According to r2SCAN+rVV10 with HSE06 band edges, the V(Ge) defect in Ge1 O4 Pd1 (C2/m) has an ε(2-/-) − E_v of 2.51 eV, an E_c − ε(2-/-) of 0.60 eV, an ε(3-/2-) − E_v of 3.00 eV and an E_c − ε(3-/2-) of 0.12 eV.

At the r2SCAN level, the (Mg(Zr)–Y(Zr)) defect complex in monoclinic ZrO2 (remark: the host may rearrange around Mg_Zr–Y_Zr(+1)) shows an ε(0/+) − E_v of 0.05 eV.